DFT results

thiospinel Co2FeS4 by r²SCAN -> main component Vzz of the EFG tensor at S 0.24 ×10²¹ V/m², asymmetry parameter of the electric field gradient at S 0.92, abs(CQ) for S 0.404 MHz, highest NQR transition frequency for S 0.229 MHz
TaPCl10 (space group P-1) by r²SCAN+rVV10 -> main component Vzz of the EFG tensor at P 0.34 ×10²¹ V/m², asymmetry parameter of the electric field gradient at P 0.54
barium yttrium indium bromide (BaYInBr6) (space group P-31c) by r²SCAN+rVV10 -> main component Vzz of the EFG tensor at In 1.55 ×10²¹ V/m², asymmetry parameter of the electric field gradient at In 0.00, abs(CQ) for In 29.0 MHz, highest NQR transition frequency for In 4.83 MHz, main component Vzz of the EFG tensor at Br 8.91 ×10²¹ V/m², asymmetry parameter of the electric field gradient at Br 0.97
C10H15Cl2N3Zn (space group P-1) by r²SCAN+rVV10 -> main component Vzz of the EFG tensor at Zn 2.62 ×10²¹ V/m², asymmetry parameter of the electric field gradient at Zn 0.75, abs(CQ) for Zn 7.74 MHz, highest NQR transition frequency for Zn 2.13 MHz
ZnAl2Te4 (space group Fd-3m) by r²SCAN+rVV10 -> main component Vzz of the EFG tensor at Zn 0.00 ×10²¹ V/m², main component Vzz of the EFG tensor at Al -0.21 ×10²¹ V/m², asymmetry parameter of the electric field gradient at Al 0.00, abs(CQ) for Al 0.753 MHz, highest NQR transition frequency for Al 0.226 MHz, main component Vzz of the EFG tensor at Te 8.89 ×10²¹ V/m²
Sr-Mg-Rh compound SrMgRh (space group Pnma) by r²SCAN -> main component Vzz of the EFG tensor at Sr 2.22 ×10²¹ V/m², asymmetry parameter of the electric field gradient at Sr 0.03, abs(CQ) for Sr 16.4 MHz, highest NQR transition frequency for Sr 2.73 MHz, main component Vzz of the EFG tensor at Mg -0.27 ×10²¹ V/m², asymmetry parameter of the electric field gradient at Mg 0.99
yttrium cobalt phosphide (YCoP) (space group I41md) by r²SCAN -> main component Vzz of the EFG tensor at Y 1.72 ×10²¹ V/m², asymmetry parameter of the electric field gradient at Y 0.85, main component Vzz of the EFG tensor at Co 4.08 ×10²¹ V/m², asymmetry parameter of the electric field gradient at Co 0.22, abs(CQ) for Co 41.5 MHz, highest NQR transition frequency for Co 8.84 MHz
calcium cobalt nitride (CaCoN3) (space group Pmma) by r²SCAN -> main component Vzz of the EFG tensor at Ca -1.26 ×10²¹ V/m², asymmetry parameter of the electric field gradient at Ca 0.95, abs(CQ) for Ca 1.25 MHz, highest NQR transition frequency for Ca 0.241 MHz, main component Vzz of the EFG tensor at Co -6.34 ×10²¹ V/m², asymmetry parameter of the electric field gradient at Co 0.44
Pd-Cu-Ag compound Pd6Cu3Ag2 (space group R-3m) by r²SCAN -> main component Vzz of the EFG tensor at Ag -2.36 ×10²¹ V/m², asymmetry parameter of the electric field gradient at Ag 0.00
Sn2O(CN2) (space group Pccn) by r²SCAN -> main component Vzz of the EFG tensor at Sn -25.1 ×10²¹ V/m², asymmetry parameter of the electric field gradient at Sn 0.24, main component Vzz of the EFG tensor at C -3.74 ×10²¹ V/m², asymmetry parameter of the electric field gradient at C 0.25, main component Vzz of the EFG tensor at O 2.03 ×10²¹ V/m², asymmetry parameter of the electric field gradient at O 0.93
hafnium cobalt silicide (HfCoSi3) (space group Cmmm) by r²SCAN -> main component Vzz of the EFG tensor at Hf 7.22 ×10²¹ V/m², asymmetry parameter of the electric field gradient at Hf 0.40, abs(CQ) for Hf 588 MHz, highest NQR transition frequency for Hf 124 MHz, main component Vzz of the EFG tensor at Co -1.46 ×10²¹ V/m², asymmetry parameter of the electric field gradient at Co 0.42
zinc rhodium oxide (ZnRh3O6) (space group Cmmm) by r²SCAN -> main component Vzz of the EFG tensor at Zn 12.0 ×10²¹ V/m², asymmetry parameter of the electric field gradient at Zn 0.05, abs(CQ) for Zn 35.4 MHz, highest NQR transition frequency for Zn 10.6 MHz
Rb2CrI2Cl2 (space group Cmce) by r²SCAN+U+rVV10 -> main component Vzz of the EFG tensor at Cl 10.5 ×10²¹ V/m², asymmetry parameter of the electric field gradient at Cl 0.24, abs(CQ) for Cl 20.8 MHz, highest NQR transition frequency for Cl 10.5 MHz
NiSi4P4 (space group P1) by r²SCAN -> main component Vzz of the EFG tensor at Ni -10.0 ×10²¹ V/m², asymmetry parameter of the electric field gradient at Ni 0.13, abs(CQ) for Ni 39.3 MHz, highest NQR transition frequency for Ni 19.7 MHz
K2PbSi4O10 (space group P-1) by r²SCAN -> main component Vzz of the EFG tensor at Pb -20.9 ×10²¹ V/m², asymmetry parameter of the electric field gradient at Pb 0.68
WMnPd14 (space group P4/mmm) by r²SCAN -> main component Vzz of the EFG tensor at W -3.90 ×10²¹ V/m², asymmetry parameter of the electric field gradient at W 0.00, main component Vzz of the EFG tensor at Mn -0.23 ×10²¹ V/m², asymmetry parameter of the electric field gradient at Mn 0.00, abs(CQ) for Mn 1.81 MHz, highest NQR transition frequency for Mn 0.542 MHz
CuGa2Se3S (space group P1) by r²SCAN -> main component Vzz of the EFG tensor at Cu -2.18 ×10²¹ V/m², asymmetry parameter of the electric field gradient at Cu 0.77, abs(CQ) for Cu 11.6 MHz, highest NQR transition frequency for Cu 6.34 MHz, main component Vzz of the EFG tensor at S -9.49 ×10²¹ V/m², asymmetry parameter of the electric field gradient at S 0.62
strontium iron nitride (Sr3FeN3) (space group Cmcm) by r²SCAN -> main component Vzz of the EFG tensor at Fe -9.21 ×10²¹ V/m², asymmetry parameter of the electric field gradient at Fe 0.26
RbLu5Te8 (space group C2/m) by r²SCAN+rVV10 -> main component Vzz of the EFG tensor at Rb 2.53 ×10²¹ V/m², asymmetry parameter of the electric field gradient at Rb 0.88, abs(CQ) for Rb 8.15 MHz, highest NQR transition frequency for Rb 4.57 MHz
calcium lanthanum telluride (CaLaTe2) (space group R-3m) by r²SCAN+rVV10 -> main component Vzz of the EFG tensor at Ca 0.05 ×10²¹ V/m², asymmetry parameter of the electric field gradient at Ca 0.00, abs(CQ) for Ca 0.049 MHz, highest NQR transition frequency for Ca 0.011 MHz, main component Vzz of the EFG tensor at La -0.88 ×10²¹ V/m², asymmetry parameter of the electric field gradient at La 0.00
Ti-Nb-Pd-Zn compound TiNbPdZn (space group P4mm) by r²SCAN -> main component Vzz of the EFG tensor at Zn -2.56 ×10²¹ V/m², asymmetry parameter of the electric field gradient at Zn 0.00, abs(CQ) for Zn 7.54 MHz, highest NQR transition frequency for Zn 2.26 MHz
Y-Ir-Pd-Sn compound Y3Ir2PdSn3 (space group P-62m) by r²SCAN -> main component Vzz of the EFG tensor at Y 5.50 ×10²¹ V/m², asymmetry parameter of the electric field gradient at Y 0.20, main component Vzz of the EFG tensor at Pd 5.96 ×10²¹ V/m², asymmetry parameter of the electric field gradient at Pd 0.00, abs(CQ) for Pd 95.0 MHz, highest NQR transition frequency for Pd 28.5 MHz
La-Pd-Zn compound La2Pd4Zn3 (space group Cmce) by r²SCAN -> main component Vzz of the EFG tensor at La -3.37 ×10²¹ V/m², asymmetry parameter of the electric field gradient at La 0.89, abs(CQ) for La 16.8 MHz, highest NQR transition frequency for La 3.29 MHz
Sr-Mg-Ni-Sn compound Sr2MgNiSn6 (space group P-3m1) by r²SCAN -> main component Vzz of the EFG tensor at Sn 2.04 ×10²¹ V/m², asymmetry parameter of the electric field gradient at Sn 0.82
palladium bismuth telluride (Pd2BiTe) (space group Pbcm) by r²SCAN -> main component Vzz of the EFG tensor at Bi 13.2 ×10²¹ V/m², asymmetry parameter of the electric field gradient at Bi 0.61, abs(CQ) for Bi 135 MHz, highest NQR transition frequency for Bi 21.7 MHz
C4H12F2Ga2N2O8P2 (space group P-1) by r²SCAN+rVV10 -> main component Vzz of the EFG tensor at N -2.14 ×10²¹ V/m², asymmetry parameter of the electric field gradient at N 0.89, abs(CQ) for N 1.06 MHz, highest NQR transition frequency for N 1.03 MHz, main component Vzz of the EFG tensor at Ga -2.37 ×10²¹ V/m², asymmetry parameter of the electric field gradient at Ga 0.53
CoIr3 (space group I4/mmm) by r²SCAN -> main component Vzz of the EFG tensor at Co 5.18 ×10²¹ V/m², asymmetry parameter of the electric field gradient at Co 0.00, abs(CQ) for Co 52.6 MHz, highest NQR transition frequency for Co 11.3 MHz
barium zirconium oxide (Ba2Zr2O5) (space group Imma) by r²SCAN -> main component Vzz of the EFG tensor at Ba -3.72 ×10²¹ V/m², asymmetry parameter of the electric field gradient at Ba 0.59, abs(CQ) for Ba 21.2 MHz, highest NQR transition frequency for Ba 11.2 MHz
francium actinium manganese selenide (FrAcMnSe3) (space group Cmcm) by r²SCAN+rVV10 -> main component Vzz of the EFG tensor at Fr 6.36 ×10²¹ V/m², asymmetry parameter of the electric field gradient at Fr 0.78, main component Vzz of the EFG tensor at Mn -4.22 ×10²¹ V/m², asymmetry parameter of the electric field gradient at Mn 0.32, abs(CQ) for Mn 33.7 MHz, highest NQR transition frequency for Mn 9.91 MHz
AuSc4Se2S (space group P2/m) by r²SCAN -> main component Vzz of the EFG tensor at S 1.09 ×10²¹ V/m², asymmetry parameter of the electric field gradient at S 0.88, abs(CQ) for S 1.82 MHz, highest NQR transition frequency for S 1.02 MHz
K2SeCl4 (space group I4/mmm) by r²SCAN+rVV10 -> main component Vzz of the EFG tensor at Cl 17.3 ×10²¹ V/m², asymmetry parameter of the electric field gradient at Cl 0.13, abs(CQ) for Cl 34.2 MHz, highest NQR transition frequency for Cl 17.1 MHz
Bi2ScO4F (space group P4/mmm) by r²SCAN -> main component Vzz of the EFG tensor at Bi -37.7 ×10²¹ V/m², asymmetry parameter of the electric field gradient at Bi 0.00, abs(CQ) for Bi 385 MHz, highest NQR transition frequency for Bi 64.2 MHz, main component Vzz of the EFG tensor at Sc -0.29 ×10²¹ V/m², asymmetry parameter of the electric field gradient at Sc 0.00